Calculated properties

Li₂HfBr₆ in C2/m, No. 12 was studied in r2SCAN+rVV10, where its net magnetic moment equals 0.00 μB/formula unit. Within r2SCAN, C15 ScIr2 in Fd-3m is found to have a total magnetic moment per formula unit of 0.00 μ_B. VCrMnGe in F-43m was studied in r2SCAN+rVV10 (remark: doubtful), where its net moment per formula unit equals 2.0 μB. Fe2Au5Si in Pbam was studied in HSE06 (remark: not the ground state), where its total magnetic moment equals 6.62 μB per formula unit. Ca₇Mn₃F₂₀ in P2₁/c, No. 14 was studied in r2SCAN+U (remark: the magnetic order is undecided), where its magnetic moment equals 0.00 μB per formula unit. Within r2SCAN, Li₃TlCl₆ in C2/m, No. 12 is found to have a total spin moment of 0.00 μB per formula unit. Ti2Co2Sn in P4/mbm was studied in r2SCAN (remark: the magnetic order is undecided), where its net moment equals 0.37 μB/formula unit. SrVFeO₄ in Cm, No. 8 was studied in r2SCAN, where its magnetic moment equals 0.00 μB per formula unit. Within r2SCAN+U, Fe₃TaSb₂O₁₂ in Cmmm, No. 65 is found to have a total magnetic moment per formula unit of 0.00 μB. HoSF in P4/nmm was studied in r2SCAN (remark: 4f moments left out), where its net magnetic moment equals 0.00 μB/formula unit. Within r2SCAN+rVV10, RbPuI₆ in C2/m, No. 12 is found to have a magnetic moment per formula unit of 0.00 μB. Within r2SCAN, Y₃GePo₂ in P3̄m1, No. 164 is found to have a total spin moment of 0.00 μB per formula unit. La2WO6 in I-42m was studied in r2SCAN, where its net magnetic moment equals 0.00 μB/formula unit. Within r2SCAN, Sr₂CuZnO₄ in P4/mmm, No. 123 is found to have a net magnetic moment of 0.00 μB per formula unit. NaAg₂SeCl₈ in P2/m, No. 10 was studied in r2SCAN+rVV10, where its net magnetic moment equals 0.00 μB per formula unit. Mn₃Rh₂Al₃ in P6̄m2, No. 187 was studied in r2SCAN (remark: another spin order may be lower), where its total spin moment equals 12.01 μB/formula unit. Within r2SCAN+rVV10, Rb₂Hg₃S₄ in Ibam, No. 72 is found to have a magnetic moment per formula unit of 0.00 μB. Ba₅AgAu in P2₁/m, No. 11 was studied in r2SCAN, where its net magnetic moment equals 0.35 μB/formula unit. Within optB86b-vdW, SbF3 in Ama2 is found to have a total magnetic moment of 0.00 μB per formula unit. Within r2SCAN, AgScTe₂ in R3̄m, No. 166 is found to have a total spin moment of 0.00 μB per formula unit. Within PBE, ErScSb in P4/nmm (remark: 4f moments left out) is found to have a total magnetic moment per formula unit of 0.29 μ_B. Within revTPSS, Zn2CrAl3O8 in R-3m (remark: other calculations of this phase find no net moment) is found to have a total spin moment of 3.00 μB per formula unit. LaTi(PO₄)₂ in C2, No. 5 was studied in r2SCAN+U, where its net magnetic moment equals 0.00 μB per formula unit. Nb₂C (diniobium carbide) in P3̄m1, No. 164 was studied in PBE, where its net magnetic moment equals 0.00 μB/formula unit. Within r2SCAN, BaCu₂Ge₂ in Pnma, No. 62 is found to have a total spin moment per formula unit of 0.00 μB. Within PBE0, scheelite-type hafnium silicate in I4₁/a, No. 88 is found to have a total magnetic moment of 0.00 μB/formula unit. Within HSE06, V3O4 in Fd-3m (remark: other calculations of this phase find no net moment) is found to have a total magnetic moment of 7.0 μB/formula unit. Within r2SCAN, L-LiTa₃O₈ is found to have a magnetic moment per formula unit of 0.00 μB. Fe₃Co₃Pt₂Ni₂ in P4mm, No. 99 was studied in r2SCAN (remark: another spin order may be lower), where its total magnetic moment per formula unit equals 16.69 μB. Ba₄Zr₅O₈N₄ in I4/mmm, No. 139 was studied in r2SCAN+rVV10, where its net magnetic moment equals 0.00 μB/formula unit. Within rev-vdW-DF2, FePtSe in P3̄m1, No. 164 (remark: another spin order may be lower) is found to have a total magnetic moment per formula unit of 1.75 μ_B. Pt₂Al in Pnma, No. 62 was studied in r2SCAN+rVV10, where its total magnetic moment per formula unit equals 0.00 μB.